Calculated properties

HSE predicts that a complex of zirconium on the indium site and the fluorine interstitial in bixbyite indium sesquioxide has a spin magnetic moment in the +1 charge state of 1 Bohr magnetons and a spin magnetic moment in the 0 charge state of 0 Bohr magnetons. PBEsol+DMFT gives TaRhRu (space group P63/mmc) a largest long-lived d-shell local moment in the paramagnetic state of 0.048 Bohr magnetons, a maximum instantaneous local moment of a d shell of 1.477 Bohr magnetons and a quasiparticle mass enhancement factor m*/mb of 1.126. DFT-LDA predicts that AgSn2Sb (space group R-3m) has an electronic density of states near the Fermi level (within about 0.2 eV) of 0.425 states/eV per atom and an avg. Fermi velocity vF of 9.572 10⁵ m/s. r²SCAN gives orthorhombic La3O4Br (space group Cmcm) (absolute temperature 300 K) a frequency below which phonons contribute 50% of κL of 70 cm-1 and a frequency below which phonons contribute 90% of κL of 202 cm-1. r2SCAN+rVV10 gives SiO2-Y2O3-GeO2 glass (molar ratio 80:8.1:11.9) (remark: a learned potential made the glass; this method failed its lab check; its conductivities tend to be low) a kAF (T = 100 K) of 0.410 W/(m K), a kAF (T = 150 K) of 0.549 W/(m K), a kAF (T = 200 K) of 0.642 W/(m K), a kAF (T = 250 K) of 0.708 W/(m K), a kAF (T = 400 K) of 0.828 W/(m K) and a kAF (T = 500 K) of 0.872 W/(m K). r2SCAN with HSE06 band edges gives an aluminum-on-holmium antisite in huntite-type holmium aluminum borate a zero-phonon line for hole capture in charge state -1 of 6.09 eV, a dFC (hole capture, initial charge state -1) of 1.86 eV, an average phonon energy for hole capture in charge state -1 of 64 meV, a lower bound on the HR factor for hole capture at charge -1 of 28.8, a classical barrier ΔEb for non-radiative hole capture in the -1 charge state of 2.42 eV and a peak photon energy emitted if hole capture by the -1 charge state is radiative of 4.24 eV. r²SCAN predicts that tetragonal Sc2VGaC (space group P4/mmm) has a principal EFG component Vzz at the Sc site of -8.80 ×10²¹ V/m², a quadrupole asymmetry parameter for scandium of 0.17, a magnitude of CQ(Sc) of 46.8 MHz, a highest Sc NQR frequency of 10.0 MHz, a principal EFG component Vzz at the V site of -15.3 ×10²¹ V/m² and a quadrupole asymmetry parameter for vanadium of 0.00. r²SCAN gives monoclinic SrAuSn2 (space group P21/m) a DOS at EF with SOC of 0.30 per eV per atom. r2SCAN+rVV10 predicts that monoclinic KSc3SnS6 (space group P21/m) has a magnetic moment of 0.00 μB/atom. Boltzmann equation in r2SCAN gives orthorhombic magnesium chromate (space group Cmcm) a proportion of κL due to wave-like phonon tunnelling at 300 K (Boltzmann equation, r2SCAN) of 3.34 %, a κph anisotropy (most conductive over least conductive direction) at T = 300 K in r2SCAN of 1.81, a lattice thermal conductivity along the least conductive direction at 300 K (r2SCAN) of 7.34 W/(m K), a mean phonon Γ/ω (r2SCAN, 300 K) of 1.5 % and a BTE-calculated mean phonon thermal conductivity κph at 300 K using the r²SCAN functional of 9.65 W/(m K). r²SCAN gives tetragonal HfNi2B2 (space group I4/mmm) a free-carrier plasma frequency of 4.88 eV, an rms Fermi velocity ⟨v_F²⟩^(1/2) of 4.31 ×10⁵ m/s, a figure of merit ρ0λ of 10.3 ×10⁻¹⁶ Ω m², a minimum plasma frequency of 3.81 eV, a maximum Drude plasma frequency of 6.52 eV and a best-axis ρλ of 6.58 ×10⁻¹⁶ Ω m². r2SCAN+rVV10 predicts that ZrMo2(110) [Fd-3m] on Cs2SnCl6(110) [Fm-3m] (remark: this method failed a lab check: work of separation) has a work of separation of 1.78 J m-2.